Computed values

- RbKCa2Sb2 (P4mm): r2SCAN meta-GGA cell volume V (6 atoms) 241.9 Å³
- Ag2NbO3 (P-3): r2SCAN meta-GGA unit cell volume 345.6 Å³, number of formula units Z 4
- CaZr2SeO8 (Cmmm): DFT (PBEsol) unit cell volume (24 atoms) 288.9 Å³, volume per atom 12.04 Å³
- CuAlSeTe (I212121): vdW-DF2 conventional cell volume (Z = 4) 437.2 Å³, volume per atom 27.32 Å³